DFT results

Compound; Symmetry; Method; Density of states within about 0.2 eV of the Fermi level [states/eV per atom]
hcp Pb; P6₃/mmc, no. 194; PBE; 0.537